Calculated properties

β-calcium borohydride (P42/m) by DFT-r2SCAN => static relative permittivity 8.8
RbGaC2O6 (R-3) by DFT-PBEsol => static relative permittivity 7.3
bixbyite indium oxide (Ia-3), under biaxial strain of -1.2% in the (001) plane by DFT-PBEsol (remark: doubtful) => static relative permittivity 11.1
molybdenyl nitrate (P21/c) by r²SCAN and r²SCAN+rVV10 => static relative permittivity 4.8